Simulation summary

Within r2SCAN, Hf₂FePtBi₂ [I4̄2d] (at 600 K) is found to have a lattice thermal conductivity along the a axis within a single 100 nm grain of 2.5 W m-1 K-1, a lattice thermal conductivity along the b axis within a single 100 nm grain of 2.5 W m-1 K-1 and a grain-interior phonon thermal conductivity parallel to c at 100 nm grain size of 2.4 W m-1 K-1. Within r2SCAN, MgCo2B2 [I4/mmm] (remark: metallic, and in good metals electrons carry most of the heat) is found to have an electronic thermal conductivity from the Wiedemann–Franz law at 300 K of 66 W m-1 K-1, a Pugh ratio (K/G) of 1.65, a vl of 7.86 km s⁻¹, a shear wave velocity of 4.55 km s⁻¹, an average sound velocity of 5.05 km s⁻¹, a Debye temperature of 706 K and a theoretical minimum κL of 2.1 W m-1 K-1. Within r2SCAN+U, Mg₂V₃O₈ [C2/m] is found to have a spontaneous polarisation of 0.0 μC/cm2. Cr_{Mg} in BaMg₅Bi₄ [P3̄m1] (site 2d at 1/3 2/3 0.2) was studied in r2SCAN+rVV10 with HSE06 band edges, where its zero-phonon line energy E_ZPL for capture of a hole by the defect with charge -1 equals 0.30 eV, its relaxation energy for hole capture in charge state -1 equals 0.14 eV, its avg. phonon energy (h⁺ capture at q = -1) equals 17 meV, its HR factor S, lower limit (h⁺ capture, charge state -1) equals 8.4 and its classical hole capture barrier from the configuration coordinate diagram (initial charge -1) equals 0.05 eV. Gd₂S₂Te [P3̄m1] (on the lattice of Ac2S2Te) was studied in PBEsol+U+SOC, where its net magnetization equals 2.78 Bohr magnetons per atom. BaPd₄B [P6/mmm] was studied in r2SCAN, where its plasma frequency equals 3.26 eV, its RMS Fermi velocity equals 5.41 ×10⁵ m/s, its resistivity–mean free path product (ρλ) equals 26.7 ×10⁻¹⁶ Ω m², its smallest intraband plasma frequency equals 3.14 eV, its largest principal value of ωp equals 3.49 eV and its figure of merit ρλ along the optimal transport axis equals 24.2 ×10⁻¹⁶ Ω m². Within r2SCAN, Ta3Mn3Ir3Al2Tl [Imm2] (remark: without LO-TO splitting) is found to have a highest-frequency Γ mode without LO–TO splitting of 326 cm-1. Within r2SCAN, K₂Tl₂IrO₆ [C2/m] is found to have a 6s-projected local density of states at the Fermi level per eV per thallium atom of 0.017, a 6p-projected local density of states at the Fermi level per eV per thallium atom of 0.063, a 5d-projected local density of states at the Fermi level per eV per iridium atom of 1.56 and a 2p-projected local density of states at the Fermi level per eV per oxygen atom of 0.16.